{"formula": "ZrN gate on the HfO2/SiO2 dielectric bilayer (1.8 nm/0.7 nm) with 3 O-plane and 4 contact-plane sites unoccupied and a cap plane containing 1 aluminum and 1 scandium atoms", "xc": "Our DFT code (LDA)", "threshold voltage [V]": 0.633, "log₁₀ J_g [A/cm²]": -5.87, "effective work function of the gate electrode (Φ_m,eff) [eV]": 4.84, "ideal work of separation [J/m^2]": 8.22}
{"formula": "HfN on 2.5 nm HfO2 and 0.5 nm SiO2, oxygen plane with 3 C, contact plane with 2 W, second plane with 1 C", "xc": "drift-diffusion with the PBEsol/HSE06 barrier", "threshold voltage [V]": 0.235, "number of channel carriers per unit area [10¹²/cm²]": 7.47}
{"formula": "high-k/metal gate stack of TaC over 2.5 nm HfO2 over 0.5 nm SiO2 with 3 C incorporated in the oxygen plane", "xc": "VASP (PBE)", "threshold voltage [V]": 0.321, "log₁₀ J_g [A/cm²]": -6.03, "number of channel carriers per unit area [10¹²/cm²]": 5.95, "effective work function of the gate electrode (Φ_m,eff) [eV]": 4.53}